First-principles data

Co6B (Cmcm, No. 63) / DFT-r2SCAN / unit-cell volume: 1408 Å³ / number of formula units Z: 20 / volume per atom: 10.06 Å³
W4Ag (Fmmm) / EAM (force field) / unit-cell volume: 328.5 Å³ / number of atoms in the cell: 20
PbSiGe2 (Pmm2, No. 25) / DFT-PBEsol / unit-cell volume: 104.0 Å³ / number of formula units Z: 1
Bi4PO4Cl (C2/m, No. 12) / DFT (LDA) / unit-cell volume (20 atoms): 361.4 Å³
MoW2S5Se (Cm, No. 8) / SCAN+rVV10 / unit-cell volume: 333.0 Å³ / number of formula units Z: 2 / volume per atom: 18.50 Å³
Ca4Zr3O10 (I4/mmm) / rigid-ion Morse (force field) / unit-cell volume (34 atoms): 484.4 Å³
Mn2BaSbP (Cmcm, No. 63) / DFT-r2SCAN / unit-cell volume: 500.8 Å³ / number of formula units Z: 4
ReNb (Cmmm, No. 65) / BLYP / unit-cell volume (4 atoms): 67.83 Å³ / volume per atom: 16.96 Å³
FeSrSbO5 (P-1, No. 2) / DFT-r2SCAN / unit-cell volume (16 atoms): 217.3 Å³
gold (Fm-3m, No. 225) / DFT-PBE / unit-cell volume: 71.74 Å³ / number of atoms in the cell: 4 / volume per atom: 17.94 Å³
Sc3In3AlN7 (Cm) / DFT-r2SCAN / unit-cell volume (28 atoms): 323.8 Å³
alpha-Cu4Ti / DFT-PBEsol / unit-cell volume (10 atoms): 121.4 Å³
MgZnTe2 (Cm) / DFT-PBEsol / unit-cell volume: 490.2 Å³ / number of atoms in the cell: 16 / volume per atom: 30.64 Å³
Ga6P3SbAs2 (Pm, No. 6) / DFT-r2SCAN / unit-cell volume (Z = 1): 268.5 Å³ / volume per atom: 22.37 Å³
NbTaNa2O6 (P4/m, No. 83) / DFT-PBEsol / unit-cell volume (10 atoms): 119.0 Å³
Zn5Ba (Cmcm, No. 63) / r2SCAN+rVV10 / unit-cell volume (Z = 4): 462.7 Å³